Simulation summary

| Compound | Space group | Functional | Net magnetic moment [μB/formula unit] |
|---|---|---|---|
| AlLa<sub>7</sub> | P-6m2 | r²SCAN | 0.00 |